At the DFT-r2SCAN level, Rb2CdPb in Cmcm shows a total magnetic moment of 0.00 μB/formula unit.

According to r²SCAN+rVV10, Y2TeI2 in P-3m1 has a magnetic moment of 0.00 μB per formula unit.

According to r²SCAN+rVV10, Mn2Cr3AlS8 in R-3m (remark: other calculations of this phase find no net moment) has a net moment per formula unit of 1.00 μB.

According to r²SCAN+rVV10, NiCN2 in R-3m has a net magnetisation per formula unit of 0.00 μ_B.